We ran r2SCAN meta-GGA on AcSbTe in Pnma and found that its unit cell volume is 416.3 Å³ and its number of atoms in the cell is 12.
We ran r2SCAN meta-GGA on SnIn2O in P63/mmc and found that its volume of the conventional unit cell (Z = 2) is 164.6 Å³ and its volume per atom is 20.57 Å³.
We ran HSE06 hybrid DFT on VTi2O4 in Cc and found that its cell volume is 320.3 Å³ and its number of formula units Z is 4.
We ran r2SCAN meta-GGA on Tl2Ge2Se3 in R-3m and found that its unit cell volume (hexagonal axes) is 560.5 Å³ and its number of atoms in the cell is 21.
We ran GGA-PBEsol on YC2 in P6/mmm and found that its volume of the unit cell (Z = 1) is 28.96 Å³ and its volume per atom is 9.652 Å³.
We ran r2SCAN meta-GGA on Sn4Al4Au8Sr3Ba in I4mm and found that its volume of the conventional unit cell (40 atoms) is 937.4 Å³.
When Cs4Au2PBi in Amm2 is calculated with GGA-PBEsol, the cell volume (16 atoms) is 611.0 Å³.
We ran GGA-PBE on ZrVN2 in P4/mmm and found that its unit-cell volume (Z = 1) is 43.17 Å³.